Computed values

At the MS-PBEl level, Y4Pt4Ga (space group C2/m, #12) shows a N(E) within ~0.2 eV of EF of 0.638 states/eV per atom. At the DFT-PBEsol level, BaPt4Al (space group F-43m, #216) shows a volume of 19 Å3/atom. According to HSE06 + spin-orbit coupling, Cd3Zn2TeSe4 (space group Imm2, #44) has a σ/τ (undoped, 900 K) of 0.0028 ×10¹⁸ per Ω m s. According to rev-vdW-DF2, BaClI (space group C2/m, #12) has a volume of 41 Å3/atom. At the r2SCAN+rVV10 level, K5AgI4 (space group I4/mmm, #139) shows a hole effective mass in the ab plane of 1.9 m_0. At the DFT-r2SCAN level, La2Rh7 (space group R-3m, #166) shows a bulk modulus of 165 GPa. According to r2SCAN+rVV10, BaSr2Ge3S9 (space group P-1) has a conduction-band effective mass of 1.60 m_0. At the r2SCAN+rVV10 level, a film of Ca(100) on NbRuSb(100) shows a shortest film–substrate distance of 3.05 Å and an interface dipole of -0.99 eV. At the DFT-r2SCAN level, Li2MgHfZrN4 (space group P2/c, #13) shows an enthalpy of formation of -1.5 eV atom⁻¹. According to r2SCAN+rVV10, As33Sb32Te35 glass (remark: a learned potential made the glass) has a harmonic phonon specific heat at 100 K of 0.181 J/(g K), a harmonic phonon specific heat at 150 K of 0.205 J/(g K), a harmonic phonon specific heat at 200 K of 0.215 J/(g K), a harmonic phonon specific heat at 250 K of 0.220 J/(g K), a harmonic phonon specific heat at 300 K of 0.223 J/(g K) and a harmonic phonon specific heat at 400 K of 0.226 J/(g K). According to AM05, YGaN2 (space group P-4m2, #115) has a min. optical phonon freq. at Γ (imag. as negative) of 158.6 cm-1. According to r2SCAN+U, magnesium cobaltite (MgCo2O4) (space group Fd-3m, #227) (temperature: 600 K) has a 50% thermal conductivity accumulation frequency of 106 cm-1 and a 90% thermal conductivity accumulation frequency of 259 cm-1. At the DFT-r2SCAN level, CoIr3(111) (space group Pm-3m, #221) shows a surface energy of 2.3 J m⁻². At the r2SCAN + spin-orbit coupling level, conduction-band electrons in BaAuScSe3 (space group P21/m, #11) (remark: The undoped crystal's own electrons and holes change the coefficient by 10 μV/K or more up to 10¹⁹ per cm³ at 600 K and up to 10¹⁹ at 900 K, and the second set's often at heavier doping and lower temperature too. Those values hang on the gap, and on giving electrons and holes the same relaxation time. r2SCAN usually makes a gap too narrow. HSE06 gives these bands a gap of 0.87 eV) shows a peak thermoelectric power factor per relaxation time at 300 K of 5.9 ×10¹⁰ W/(m K² s), a peak thermoelectric power factor per relaxation time at 600 K of 12 ×10¹⁰ W/(m K² s) and a peak thermoelectric power factor per relaxation time at 900 K of 17 ×10¹⁰ W/(m K² s). According to r2SCAN+D3(BJ), KLiPdCl6 (space group P312, #149) ((11-20)-plane biaxial strain: -2.4%) has a min. optical phonon freq. at Γ (imag. as negative) of 42.37 cm-1, an average electronic part of the relative permittivity of 3.501 and a long-wavelength index of refraction (isotropic average) of 1.871. According to DFT-r2SCAN, Nb6O (space group C2/m) has a mean net atomic charge of Nb from Bader analysis of 0.23 e and a mean net atomic charge of O from Bader analysis of -1.39 e. At the DFT-r2SCAN level, Fe4Ni5 (space group I4/mmm) shows a Fe 3d projected DOS at the Fermi level (states/eV per Fe atom) of 1.07 and a Ni 3d projected DOS at the Fermi level (states/eV per Ni atom) of 0.72. According to DFT-r2SCAN, MnCo2 (space group Cmmm, #65) has a real part of the dielectric function at 633 nm of -3.1 and an Im(ε) at 633 nm of 23. At the r2SCAN+rVV10 level, a film of PtSe2(0001) on hexagonal Si3N4(0001) shows a shortest film–substrate distance of 2.50 Å and an interface dipole of -1.09 eV. According to r2SCAN+U, Zn2Mn2Nb2O9 (space group P-3c1, #165) has a convex hull distance ΔE_hull of 21 meV atom⁻¹ and a mass per unit volume of 5.55 g/cm³. According to DFT-HSE06, BaCuSb (space group I41md, #109) has a calculated band-gap energy of 0.8 eV. At the HSE06 + spin-orbit coupling level, conduction-band electrons in Zr2TeS3 (space group C2/m, #12) shows a thermoelectric power at 300 K and a carrier density of 1e+18 cm⁻³ of -583 μV/K, a thermoelectric power at 300 K and a carrier density of 1e+19 cm⁻³ of -388 μV/K, a thermoelectric power at 300 K and a carrier density of 1e+20 cm⁻³ of -199 μV/K and a thermoelectric power at 300 K and a carrier density of 1e+21 cm⁻³ of -76 μV/K. At the DFT-r2SCAN level, Li2NbNi9Zn4Sb2 (space group I4/mmm) shows a volume of 13 Å3/atom. At the HISS level, Mg2AgGaTe4 (space group I-42m, #121) (ε = +4.5% along [001], all other strain components zero) shows a min. optical phonon freq. at Γ (imag. as negative) of 47.49 cm-1. At the optB88-vdW level, a N atom occupying a C lattice site (NC) (next to 6 W) in NbW2C3 (space group P-6m2, #187) (1 out of 12) (remark: doubtful: it includes the strain energy of another functional's geometry) shows a ΔE_sub of -1.7 eV. According to r2SCAN+U+rVV10 shifted to the HSE06 gap, C12H14MnN4O14 (space group P-1, #2) has a refractive index extrapolated to infinite wavelength of 2.00, an optical permittivity ε_opt of 3.99, a double refraction at long wavelengths of 0.932, a birefringence at 589 nm of 0.770 and an absorption threshold for vertical transitions at α = 1 μm⁻¹ of 1.54 eV. According to r2SCAN shifted to the HSE06 gap + spin-orbit coupling, Na3Sr3Bi2P (space group P-62m, #189) has a calculated E_onset − Eg of 0.28 eV, an absorption threshold for vertical transitions at α = 10 μm⁻¹ of 1.82 eV, a 589 nm absorption coefficient due to k-conserving transitions of 18 per μm and an ideal solar cell efficiency η (thickness L = 0.5 μm, direct absorption) of 23.9 %. According to DFT-PBEsol, Y2ZrN3 (space group P-3m1) has a ρ(300 K) of 18 uOhm cm. At the DFT-r2SCAN level, BaCeMoN4 (space group P21/m, #11) shows an electron effective mass along b of 14 m_0 and an electron effective mass along a direction 17° from [100] of 20 m_0. According to r2SCAN+rVV10, Na3TmI6 (space group C2, #5) (remark: 4f levels left out) has a convex hull distance ΔE_hull of 11 meV atom⁻¹, a mass per unit volume of 4.49 g/cm³ and an E_form (SOC) of -1.492 eV atom⁻¹. At the v2-sregTM level, a neutral vacancy on the Si sublattice (VSi) in Pt2GaSi (space group P21/m, #11) (periodic cell with 32 atoms) shows a N(E) within ~0.4 eV of EF of 0.309 states/eV per atom. At the r2SCAN with HSE06's shift level, Sb41Te59 glass (remark: a learned potential made the glass) shows a refractive index (1550 nm) of 5.085.